[GGA-PBEsol] B2NP [P3m1]: cell volume V (4 atoms) = 34.75 Å³
[r²SCAN] Ta2Ge [I4/mcm]: cell volume V (Z = 4) = 200.8 Å³
[PET-MAD-S 1.6 (machine-learned potential)] ordered PbZr₀.₅Ti₀.₅O₃ [P4mm, tetragonal]: cell volume V (10 atoms) = 136.1 Å³
[vdW-DF-C09] zinc blende cadmium selenide: cell volume V (8 atoms) = 228.0 Å³
[r²SCAN] LaPt₂Ge₂ [P2₁/c, monoclinic]: cell volume V (Z = 4) = 390.4 Å³
[vdW-DF-cx] rhombohedral antimony selenide [R3̄m, rhombohedral]: cell volume V (hexagonal axes) = 408.5 Å³, number of atoms in the cell = 15
[PET-OMat-S (machine-learned potential)] Ti₃Mo₃Al₂C₄ [P3̄m1, trigonal]: cell volume V = 150.7 Å³, number of formula units Z = 1, volume per atom = 12.56 Å³
[r2SCAN+rVV10] K₅AgBi₂ [R3̄m, rhombohedral]: cell volume V (hexagonal axes, 24 atoms) = 915.1 Å³
[r²SCAN] Sc₅Ru₄In [P4/mmm, tetragonal]: cell volume V = 175.4 Å³, number of formula units Z = 1
[GGA-PBEsol] O3-sodium cobalt oxide [R3̄m, rhombohedral]: cell volume V (hexagonal axes, Z = 3) = 111.3 Å³
[r2SCAN+U] Fr₄Np₃Si₄O₁₇ [C2/m, monoclinic]: cell volume V (56 atoms) = 1007 Å³
[GGA-PBEsol] La₃RuAl [Fmmm, orthorhombic]: cell volume V = 1035 Å³, number of atoms in the cell = 40
[r²SCAN] MnNi₃Ge₂ [P6₃/mmc, hexagonal]: cell volume V (Z = 2) = 148.6 Å³
[GGA-PBEsol] lithium antimonate (LiSbO₃) [R3̄c, rhombohedral]: cell volume V (hexagonal axes, 30 atoms) = 313.8 Å³, volume per atom = 10.46 Å³
[GGA-PBEsol] cubic silver oxide: cell volume V = 104.1 Å³, number of atoms in the cell = 6
[r2SCAN+rVV10] Ag₈Be₄Sn₂TaMoTe₁₆ [P1, triclinic]: cell volume V (Z = 1) = 937.9 Å³
[GGA-PBEsol] hexagonal close-packed magnesium: cell volume V = 45.03 Å³, number of atoms in the cell = 2, volume per atom = 22.51 Å³
[r²SCAN] Cu4O [Pma2]: cell volume V = 966.4 Å³, number of atoms in the cell = 80
[PBE+U] TlMnSnF₇ [Cmcm, orthorhombic]: cell volume V = 624.8 Å³, number of formula units Z = 4
[r2SCAN+rVV10] KCdP [P4/nmm, tetragonal]: cell volume V = 151.7 Å³, number of atoms in the cell = 6
[r²SCAN] fluorite-type nickel disilicide: cell volume V (Z = 4) = 156.1 Å³
[LDA] MgNiAs [F4̄3m, cubic]: cell volume V (Z = 4) = 181.1 Å³
[r2SCAN+SOC] KHClI [Pm, monoclinic]: cell volume V (Z = 1) = 148.4 Å³
[r²SCAN] CaInGaO₄ [Pnma, orthorhombic]: cell volume V = 384.4 Å³, number of formula units Z = 4